PBEsol gives Ru3Ta (Pm-3m) a lowest zone-center optical phonon frequency (negative if imaginary) of 126.1 cm^-1, a mean coefficient of linear thermal expansion at T = 300 K of 7.455 ppm/°C, a macroscopic Grüneisen parameter at 300 K of 2.405, a constant-pressure heat capacity at 300 K of 99.80 J/(mol K) and an entropy at 298.15 K of 139.60 J/(mol K).

PBEsol predicts that B8YZr3 (P6/mmm) has a mean coefficient of linear thermal expansion at T = 300 K of 5.034 ppm/°C, a macroscopic Grüneisen parameter at 300 K of 1.327, a constant-pressure heat capacity at 300 K of 198.5 J/(mol K) and an entropy at 298.15 K of 148.7 J/(mol K).

PET-OMAD-S (machine-learned potential) predicts that Ba2SeTe (P4/mmm) has a mean coefficient of linear thermal expansion at T = 300 K of 17.31 ppm/°C, a macroscopic Grüneisen parameter at 300 K of 1.685, a constant-pressure heat capacity at 300 K of 100.88 J/(mol K) and an entropy at 298.15 K of 198.08 J/(mol K).

PBEsol gives TlYS2 (R-3m) a lowest zone-center optical phonon frequency (negative if imaginary) of 51.20 cm^-1, a mean coefficient of linear thermal expansion at T = 300 K of 16.98 ppm/°C, a linear thermal expansivity normal to the c-axis at 300 K of 12.54 ppm/°C, a linear thermal expansivity along c at 300 K of 25.86 ppm/°C, a macroscopic Grüneisen parameter at 300 K of 1.675 and a constant-pressure heat capacity at 300 K of 96.80 J/(mol K).

PBEsol predicts that CHfN2Zr2 (I4/mmm) has a lowest zone-center optical phonon frequency (negative if imaginary) of 159.3 cm^-1, a mean coefficient of linear thermal expansion at T = 300 K of 5.725 ppm/°C, a macroscopic Grüneisen parameter at 300 K of 1.681, a constant-pressure heat capacity at 300 K of 117.96 J/(mol K) and an entropy at 298.15 K of 115.80 J/(mol K).

r2SCAN+rVV10, harmonic predicts that ThP2 (P21/m) has a high-to-low edge ratio of the lowest-lying vibrational band gap at the r2SCAN level (1 if no gap opens) of 1, an E_ZPE (r2SCAN) of 35.8 meV per atom and a r2SCAN phonon entropy Sph(298 K) of 92.4 J/(mol K).

PET-OMAD-S (machine-learned potential) gives hexagonal titanium diboride (TiB2) a mean coefficient of linear thermal expansion at T = 300 K of 5.653 ppm/°C, a macroscopic Grüneisen parameter at 300 K of 1.393, a constant-pressure heat capacity at 300 K of 44.40 J/(mol K) and an entropy at 298.15 K of 27.669 J/(mol K). Experiment gives TiB2 (P6/mmm) a linear thermal expansion coefficient of 8 10⁻⁶/K, a heat capacity of 44.15 J/(mol K) (298.15 K) and a standard entropy of 28.5 J/(mol K) (hexagonal, 298 K).

a learned potential, harmonic, on a structure that the potential relaxed and DFT didn't gives gadolinium orthoaluminate (GdAlO3) (R-3c) a first phononic band gap edge ratio from a machine-learned interatomic potential (upper/lower, 1 when there is no gap) of 1, a zero-point energy from a machine-learned potential of 73.4 meV per atom and a vibrational contribution to the entropy at T = 298 K (ML potential) of 88.5 J/(mol K).

PET-OMAD-S (machine-learned potential) gives defect chalcopyrite HgAl2Se4 (I-4) a lowest zone-center optical phonon frequency (negative if imaginary) of 48.05 cm^-1, a mean coefficient of linear thermal expansion at T = 300 K of 9.938 ppm/°C, a macroscopic Grüneisen parameter at 300 K of 0.696, a constant-pressure heat capacity at 300 K of 162.19 J/(mol K) and an entropy at 298.15 K of 257.25 J/(mol K).

PET-OMAD-S (machine-learned potential) predicts that matlockite-type SrFCl (P4/nmm) has a lowest zone-center optical phonon frequency (negative if imaginary) of 104.5 cm^-1, a mean coefficient of linear thermal expansion at T = 300 K of 20.05 ppm/°C, a linear thermal expansivity normal to the c-axis at 300 K of 31.41 ppm/°C, a linear thermal expansivity along c at 300 K of -2.662 ppm/°C, a macroscopic Grüneisen parameter at 300 K of 1.581 and a constant-pressure heat capacity at 300 K of 71.91 J/(mol K).

PBEsol predicts that AgCa2Pd2 (Immm) has a lowest zone-center optical phonon frequency (negative if imaginary) of 65.21 cm^-1, a mean coefficient of linear thermal expansion at T = 300 K of 13.07 ppm/°C, a macroscopic Grüneisen parameter at 300 K of 1.459, a constant-pressure heat capacity at 300 K of 123.55 J/(mol K) and an entropy at 298.15 K of 200.40 J/(mol K).

PBEsol, harmonic, at constant volume gives KAgBi2S4 (C2/m) (element: Ag) a harmonic lattice specific heat at 298 K computed with the PBEsol functional of 191.2 J/(mol K).

PBEsol, harmonic gives BeHfSi (P6_3/mmc) (element: Hf) a PBEsol first phonon gap edge ratio (upper/lower, 1 if gapless) of 1.77, an E_ZPE from PBEsol phonons of 64.2 meV per atom, a phonon entropy at 298 K calculated with the PBEsol functional of 62.1 J/(mol K), an average Hf vibrational frequency (PBEsol) of 132 cm^-1, a Hf-sublattice mean force constant with the PBEsol functional of 202 N/m and a one-dimensional root mean square displacement of hafnium atoms at 0 K (PBEsol) of 0.0278 Å.

PET-OMAD-S (machine-learned potential) gives zinc blende gallium(III) antimonide (GaSb) (external pressure of 1 GPa) a mean coefficient of linear thermal expansion at T = 300 K of 5.200 ppm/°C, a macroscopic Grüneisen parameter at 300 K of 0.583, a constant-pressure heat capacity at 300 K of 47.70 J/(mol K) and an entropy at 298.15 K of 78.20 J/(mol K). In experiments on GaSb (F-43m) at ambient pressure, the Grüneisen parameter is 0.75 (high-temperature value, thermal expansion), the heat capacity is 48.5 J/(mol K) (298.15 K) and the standard entropy is 18.18 cal/(mol K) (298.15 K). In experiments on GaSb (zincblende, F-43m) at ambient pressure, the linear thermal expansion coefficient is 6.9 10⁻⁶/K (300 K).

r2SCAN+rVV10, harmonic predicts that C3K2Mg2O9 (P6_3/mmc) has a high-to-low edge ratio of the lowest-lying vibrational band gap at the r2SCAN level (1 if no gap opens) of 1.06, an E_ZPE (r2SCAN) of 99.3 meV per atom and a r2SCAN phonon entropy Sph(298 K) of 280 J/(mol K).

PBEsol predicts that tricalcium dibismuthide (Ca3Bi2) (P-3m1) has a lowest zone-center optical phonon frequency (negative if imaginary) of 60.72 cm^-1, a mean coefficient of linear thermal expansion at T = 300 K of 19.69 ppm/°C, a macroscopic Grüneisen parameter at 300 K of 1.538, a constant-pressure heat capacity at 300 K of 124.40 J/(mol K) and an entropy at 298.15 K of 219.05 J/(mol K).